Simulation summary

orthorhombic Sr2AlSbTe5 [Cmc21] was studied in r2SCAN+rVV10 and r2SCAN, where its hole Fröhlich parameter αh equals 1.32, its Eb (hole polaron) equals 20 meV, its polaron mass for holes equals 0.46 m_0 and its mean LO phonon frequency ωLO equals 15 meV. TeSe2 [P21] was studied in r2SCAN+rVV10 and r2SCAN, where its hole Fröhlich parameter αh equals 0.459, its Eb (hole polaron) equals 7.2 meV, its polaron mass for holes equals 0.37 m_0 and its mean LO phonon frequency ωLO equals 16 meV.